Simulation summary

BaCuScS3 (space group Cmcm, No. 63) by r²SCAN -> thermal expansion contribution to the band gap temperature coefficient at 300 K 0.01 meV/K, ΔE_g from zero-point lattice expansion 4 meV, thermal expansion contribution to the band gap renormalization at 300 K (including zero-point expansion) 6 meV
Ba3(BO3)As (space group P63/mmc, No. 194) by r²SCAN -> fixed-lattice el-ph contribution to dE_g/dT at 300 K -0.43 meV/K, explicit (electron-phonon) part of the zero-point shift of E_g -178 meV, electron-phonon renormalization of the band gap at 300 K (fixed lattice) -258 meV
ZnGeAsP (space group I212121) by r²SCAN -> fixed-lattice el-ph contribution to dE_g/dT at 300 K -0.29 meV/K, explicit (electron-phonon) part of the zero-point shift of E_g -48 meV, electron-phonon renormalization of the band gap at 300 K (fixed lattice) -107 meV
MgHf2O5 (space group Cmcm, No. 63) by r²SCAN -> rate of change of band-gap energy with temperature at 300 K -0.96 meV/K, zero-point renormalization of the band gap -543 meV, vibrational correction to the energy gap at 300 K including zero-point motion -704 meV, ΔE_g (0 K → 300 K) -161 meV, mean ε_∞ 3.60